crystal, symmetry, functional, lowest optical phonon at the zone centre (negative if imaginary) [cm⁻¹]
ruthenium tetraoxide (RuO4), I-42m, DFT (LDA), 103.4